| Compound | Symmetry | Functional | Unit-cell volume (hexagonal axes, 24 atoms) [Å³] |
|---|---|---|---|
| CsBrF6 | R-3 | PW91 | 451.8 |